First-principles data

r2SCAN+U run on monoclinic ZrUBa2O6 (C2/m) finished: E(VB) − E(VB−1) in the spin channel of the valence-band maximum = 0.35 eV
r2SCAN+rVV10 run on monoclinic NpLiRbBr5 (C2/c) finished: E(VB) − E(VB−1) in the spin channel of the valence-band maximum = 0.07 eV
r2SCAN+U run on monoclinic LiMn2P2O8 (P2_1) finished: E(VB) − E(VB−1) in the spin channel of the valence-band maximum = 0.00 eV
r2SCAN+U run on monoclinic V3NiZn2O8 (C2) finished: E(VB) − E(VB−1) in the spin channel of the valence-band maximum = 0.01 eV
r2SCAN+U run on orthorhombic FeZnF4 (Cmmm) finished: E(VB) − E(VB−1) in the spin channel of the valence-band maximum = 1.72 eV
DFT (r2SCAN) run on trigonal OsCrCsO6 (P312) finished: E(VB) − E(VB−1) in the spin channel of the valence-band maximum = 0.00 eV
r2SCAN+U run on monoclinic U2YBa3O9 (Cm) finished: E(VB) − E(VB−1) in the spin channel of the valence-band maximum = 0.29 eV
r2SCAN+rVV10 run on monoclinic NpPdCl6 (C2/m) finished: E(VB) − E(VB−1) in the spin channel of the valence-band maximum = 0.06 eV
DFT (r2SCAN) run on rhombohedral TcSr3LiO6 (R-3c) finished: E(VB) − E(VB−1) in the spin channel of the valence-band maximum = 0.03 eV
r2SCAN+U+rVV10 run on triclinic FeCuCl5 (P-1) finished: E(VB) − E(VB−1) in the spin channel of the valence-band maximum = 0.02 eV
r2SCAN+U run on NaSr3FeO6 (R-3c) finished: E(VB) − E(VB−1) in the spin channel of the valence-band maximum = 0.00 eV
r2SCAN+U run on monoclinic PdFeKO4 (P2/m) finished: E(VB) − E(VB−1) in the spin channel of the valence-band maximum = 0.48 eV
DFT (r2SCAN) run on monoclinic ScCu2O4 (C2/c) finished: E(VB) − E(VB−1) in the spin channel of the valence-band maximum = 0.00 eV
DFT (r2SCAN) run on ZrV2Se4 (Cm) finished: E(VB) − E(VB−1) in the spin channel of the valence-band maximum = 0.05 eV
r2SCAN+rVV10 run on rhombohedral AmCsCl6 (R-3m) finished: E(VB) − E(VB−1) in the spin channel of the valence-band maximum = 0.02 eV
r2SCAN+rVV10 run on monoclinic Cu2Br3Cl (C2/m) finished: E(VB) − E(VB−1) in the spin channel of the valence-band maximum = 0.05 eV
DFT (r2SCAN) run on monoclinic Cu2K2TeO6 (C2/m) finished: E(VB) − E(VB−1) in the spin channel of the valence-band maximum = 0.00 eV
r2SCAN+U+rVV10 run on monoclinic Fe2LiKCl8 (C2/m) finished: E(VB) − E(VB−1) in the spin channel of the valence-band maximum = 0.02 eV
r2SCAN+rVV10 run on monoclinic RuNa3Br7 (Cm) finished: E(VB) − E(VB−1) in the spin channel of the valence-band maximum = 0.44 eV
DFT (r2SCAN) run on cubic YbKFr2F6 (Fm-3m) finished: E(VB) − E(VB−1) in the spin channel of the valence-band maximum = 0.00 eV, energy spacing ΔE between the α- and β-spin valence-band tops = 0.96 eV
DFT (r2SCAN) run on monoclinic Cu2Mg3P3O12 (C2/c) finished: E(VB) − E(VB−1) in the spin channel of the valence-band maximum = 0.47 eV
r2SCAN+rVV10 run on triclinic C6H9ClCuN2O4 (P-1) finished: E(VB) − E(VB−1) in the spin channel of the valence-band maximum = 0.06 eV
DFT (r2SCAN) run on monoclinic TaGdO4 (P2/c) finished: E(VB) − E(VB−1) in the spin channel of the valence-band maximum = 0.07 eV
r2SCAN+U run on rhombohedral HfNiTl2O6 (R3) finished: E(VB) − E(VB−1) in the spin channel of the valence-band maximum = 0.07 eV